Simulation summary

Crystal  Space group  Case  Functional  Remark  Result
orthorhombic Al4PtIrSc2  No. 38  -  r2SCAN  -  L* 77; a* (CIELAB colour) 0.00; CIELAB b* 7; CIELAB chroma 7
GeSe(100)/AgAlSe2(103) interface  -  -  r2SCAN+rVV10  -  work of separation 0.32 J m-2; shortest interfacial contact distance 2.54 Å; interfacial dipole energy -0.58 eV
monoclinic CrGa6FeO12  No. 15  -  r2SCAN+U  -  formation energy -2.10 eV per atom
glassy Ti33.33O66.67  -  Cl_O defect, site-averaged, EF at the VBM, chemical potentials referenced to molecular Cl2 and O2  HSE06  this method failed its lab check; a learned potential made the glass; the carrier often lies away from the defect  E_form for charge state -1 6.41 eV
hexagonal SnZnMn4C2  No. 187  -  r2SCAN  -  N(EF) with SOC 0.35 per eV per atom
rhombohedral Al5In2N6As  No. 160  -  PBEsol  -  volume 13.2 Å³/atom
tetragonal SnCrRh2  No. 139  -  PBEsol  -  ρ(300 K) 55.0 μΩ·cm
monoclinic NiSc2As  No. 11  -  r2SCAN+rVV10  the magnetic order is undecided  maximum on-site magnetic moment 0.12 μ_B; volume magnetization μ0M 0.00 T; unsigned degree of spin polarisation at EF 0.00 %; lowest energy among non-FM spin configurations, referenced to FM -5 meV per magnetic atom
Mo2N(001)/Ag2SeO4(001) stack  -  -  r2SCAN+rVV10 with HSE06 band edges  this method failed a lab check: a barrier's change between two metals on one substrate  n-type barrier height 0.37 eV; p-type barrier height 1.66 eV
trigonal Au2ScRbSb2  No. 164  -  r2SCAN+rVV10  -  calculated band gap in the presence of spin-orbit coupling 0.00 eV
cubic Pd20Y3Ge6  No. 225  -  r2SCAN  -  electric field gradient Vzz at Ge 3.87 ×10²¹ V/m²; electric field gradient asymmetry η at the germanium nucleus 0.00; Ge quadrupolar coupling magnitude 18.4 MHz; highest pure quadrupole resonance frequency of germanium 3.06 MHz
monoclinic C14H4N2O8Pb2  No. 15  -  r2SCAN+rVV10  -  electric field gradient Vzz at Pb -23.7 ×10²¹ V/m²; electric field gradient asymmetry η at the lead nucleus 0.49; electric field gradient Vzz at N -7.57 ×10²¹ V/m²; electric field gradient asymmetry η at the nitrogen nucleus 0.28; N quadrupolar coupling magnitude 3.74 MHz; highest pure quadrupole resonance frequency of nitrogen 3.06 MHz
tetragonal RhAlZnO4  No. 91  temperature: 300  Boltzmann equation in PET-MAD, on a structure that the potential relaxed and DFT didn't  -  MLIP-BTE ⟨κ_lat⟩ at 300 K 29.99 W/mK; BTE-calculated κ_latt in the direction of easiest heat flow at 300 K (ML interatomic potential) 30.34 W/mK; smallest principal value of the MLIP-based BTE lattice thermal conductivity tensor at 300 K 29.82 W/mK; κL anisotropy (max/min) at 300 K from the phonon BTE with an ML potential 1.02; orientation-averaged phonon thermal conductivity at 300 K excluding phonon-isotope scattering (BTE with MLIP force constants) 30.61 W/mK; mean ratio of phonon linewidth to phonon frequency at 300 K from the Boltzmann equation with MLIP force constants 0.73 %
tetragonal IrMoZr2  No. 123  -  r2SCAN  -  unscreened Drude plasma frequency ħω_p 5.52 eV; lowest unscreened intraband plasma energy over electric-field directions 5.14 eV; lowest plasmon frequency 11.69 eV; fraction of incident sunlight absorbed by an opaque specimen 38 %; light transmittance τv of a 10 nm layer 17 %; hyperbolic bandwidth 0.00 eV
orthorhombic AlBa3P3  No. 64  -  HSE06  -  calculated lowest direct bandgap 1.36 eV; calculated band gap in the presence of spin-orbit coupling 1.31 eV
hexagonal PdCaTe  No. 194  -  r2SCAN  -  reflectance at a wavelength of 450 nm 42 %; reflectance at a wavelength of 550 nm 46 %; reflectance at a wavelength of 633 nm 42 %; reflectance at a wavelength of 650 nm 40 %